{"compound": "rutile SnO2", "space_group": "P42/mnm", "method": "rigid-ion Morse (force field)", "unit cell volume [Å³]": 71.80, "number of formula units Z": 2, "volume per atom [Å³]": 11.97}
{"compound": "InCuO", "space_group": "Cmme, orthorhombic", "method": "MACE-MPA-0 (machine-learned potential)", "unit-cell volume (Z = 4) [Å³]": 212.1, "volume per atom [Å³]": 17.67}
{"compound": "LiSeAsS", "space_group": "Cm, monoclinic", "method": "PBEsol", "unit cell volume (Z = 2) [Å³]": 157.1}
{"compound": "HfNiGe2Si2", "space_group": "C2, monoclinic", "method": "PBE", "unit cell volume [Å³]": 192.3, "number of formula units Z": 2}
{"compound": "BeFeCo2", "space_group": "Fm-3m", "method": "PBEsol", "cell volume (16 atoms) [Å³]": 156.6}
{"compound": "InGaAlSb3", "space_group": "P3m1", "method": "PET-OMat-S (machine-learned potential)", "volume of the conventional unit cell [Å³]": 193.5, "number of formula units Z": 1, "volume per atom [Å³]": 32.25}
{"compound": "CaPbC4N4S4", "space_group": "C2, monoclinic", "method": "r2SCAN", "cell volume (28 atoms) [Å³]": 508.6, "volume per atom [Å³]": 18.16}
{"compound": "cubic perovskite cesium calcium bromide", "space_group": "Pm-3m, cubic", "method": "PBEsol", "cell volume V (Z = 1) [Å³]": 179.9}
{"compound": "Mg4NbO5", "space_group": "I4/m, tetragonal", "method": "PET-OMat-S (machine-learned potential)", "unit cell volume [Å³]": 208.9, "number of formula units Z": 2}
{"compound": "AuCu3-type YIn3", "method": "r2SCAN", "volume of the unit cell [Å³]": 98.20, "number of atoms in the cell": 4, "volume per atom [Å³]": 24.55}
{"compound": "double perovskite Sr2LuBiO6", "method": "MACE-MPA-0 (machine-learned potential)", "cell volume V (20 atoms) [Å³]": 298.0}
{"compound": "α-Ta2C", "space_group": "P-3m1", "method": "rev-vdW-DF2", "volume of the conventional unit cell (Z = 1) [Å³]": 41.37, "volume per atom [Å³]": 13.79}
{"compound": "Pt3Ag2", "space_group": "P-3m1, trigonal", "method": "r2SCAN", "volume of the conventional unit cell [Å³]": 79.51, "number of formula units Z": 1}
{"compound": "La3Pt8Ag", "space_group": "R3m, rhombohedral", "method": "r2SCAN", "cell volume V (hexagonal axes, 36 atoms) [Å³]": 695.9}
{"compound": "CO2", "space_group": "P42/mnm", "method": "PET-OMAD-S+D3(BJ) (machine-learned potential)", "unit cell volume (Z = 2) [Å³]": 88.66}
{"compound": "beta-nickel(II) sulfide", "method": "LDA", "cell volume (hexagonal axes, 18 atoms) [Å³]": 230.9}